When La₂MgPd₃Sn₄ in P4̄m2 is calculated with r2SCAN, the Mg quadrupolar coupling magnitude is 2.64 MHz and the highest nuclear quadrupole resonance frequency of magnesium is 0.792 MHz.
When Ba₂MgAsP in Cmc2₁ is calculated with r²SCAN+rVV10, the As quadrupolar coupling magnitude is 40.9 MHz, the highest nuclear quadrupole resonance frequency of arsenic is 21.0 MHz, the V_zz(P) is 3.51 ×10²¹ V/m² and the EFG asymmetry parameter η at the P site is 0.77.
We ran r2SCAN on LaAlSi in I4₁md and found that its Al quadrupolar coupling magnitude is 1.38 MHz, its highest nuclear quadrupole resonance frequency of aluminum is 0.368 MHz, its V_zz(Si) is -1.36 ×10²¹ V/m² and its EFG asymmetry parameter η at the Si site is 0.74.
When BaHAsO₄·H₂O in Pbca is calculated with r2SCAN, the As quadrupolar coupling magnitude is 77.4 MHz and the highest nuclear quadrupole resonance frequency of arsenic is 38.7 MHz.
When K₂PdBr₄F₂ in C2/m is calculated with r²SCAN+rVV10, the Br quadrupolar coupling magnitude is 401 MHz, the highest nuclear quadrupole resonance frequency of bromine is 201 MHz, the V_zz(F) is 21.5 ×10²¹ V/m² and the EFG asymmetry parameter η at the F site is 0.01.
When orthorhombic LaScO₃ is calculated with r2SCAN, the Sc quadrupolar coupling magnitude is 3.66 MHz and the highest nuclear quadrupole resonance frequency of scandium is 0.721 MHz.
When LiBiGe₂O₆ in C2/c is calculated with r2SCAN, the Bi quadrupolar coupling magnitude is 97.8 MHz, the highest nuclear quadrupole resonance frequency of bismuth is 15.1 MHz, the V_zz(Ge) is -5.84 ×10²¹ V/m², the EFG asymmetry parameter η at the Ge site is 0.38, the Ge quadrupolar coupling magnitude is 27.7 MHz and the highest nuclear quadrupole resonance frequency of germanium is 4.56 MHz.
When C₆H₆BBrO₂ in P1̄ is calculated with r²SCAN+rVV10, the Br quadrupolar coupling magnitude is 542 MHz and the highest nuclear quadrupole resonance frequency of bromine is 271 MHz.
We ran r²SCAN+U on CsCoRhF₆ in Imma and found that its Co quadrupolar coupling magnitude is 98.2 MHz, its highest nuclear quadrupole resonance frequency of cobalt is 21.0 MHz, its V_zz(Rh) is 5.92 ×10²¹ V/m² and its EFG asymmetry parameter η at the Rh site is 0.02.
We ran r²SCAN+rVV10 on Rb₂BaNp₂S₇ in I4/mmm and found that its Ba quadrupolar coupling magnitude is 8.53 MHz and its highest nuclear quadrupole resonance frequency of barium is 4.32 MHz.
When BaSrMgWO6 in F-43m is calculated with r2SCAN, the O quadrupolar coupling magnitude is 0.593 MHz and the highest nuclear quadrupole resonance frequency of oxygen is 0.158 MHz.
We ran r2SCAN on Ba4GeBi in C2/c and found that its Bi quadrupolar coupling magnitude is 169 MHz and its highest nuclear quadrupole resonance frequency of bismuth is 27.6 MHz.